We ran PBEsol, harmonic, at constant volume on K<sub>3</sub>CuC<sub>4</sub> (Ibam, #72) and found that its isochoric heat capacity at T = 298 K from harmonic lattice dynamics (DFT-PBEsol) is 166.4 J/(mol K). We ran PET-MAD, harmonic (on a structure that the potential relaxed and DFT didn't) on LiMgNiH<sub>6</sub> (F-43m, #216) and found that its ω<sub>upper</sub>/ω<sub>lower</sub> of the lowest phonon gap (MLIP, 1 if none) is 1.17, its E<sub>ZP</sub> (ML potential) is 149.0 meV/atom, its vibrational entropy at 298 K from a machine-learning potential is 92.7 J/(mol K) and its lattice specific heat C<sub>v</sub> at 298 K (harmonic phonons, ML potential) is 104.4 J/(mol K). When CuAlTe2 (I-42d) is measured, the linear thermal expansion coefficient is 9.13 10⁻⁶/K (chalcopyrite, powder, 298 K, average over directions, (2a+c)/3, X-ray diffraction). We ran PET-OMAD-S (machine-learned potential) on chalcopyrite copper aluminum ditelluride (CuAlTe2) and found that its α<sub>V</sub>/3 (300 K) is 6.831 ×10⁻⁶ K⁻¹, its average Grüneisen parameter at 300 K is 0.799, its isobaric heat capacity C<sub>p</sub> at T = 300 K is 94.28 J/(mol K) and its entropy at 298.15 K is 154.08 J/(mol K). We ran PBEsol, quasi-harmonic to first order, at constant pressure, with the electrons' part, if any on TiRh<sub>9</sub> (P4/m, #83) and found that its isobaric heat capacity C<sub>p</sub> at 300 K (PBEsol) is 247 J/(mol K).